Computed values

At the DFT (r2SCAN) level, orthorhombic Re4ZrB5 [Cmcm] shows a shear modulus G of 112 GPa and a Young's modulus E of 299 GPa.
According to r2SCAN+rVV10, monoclinic MoLaO4 [C2/c] has a shear modulus G of 55 GPa and a Young's modulus E of 146 GPa.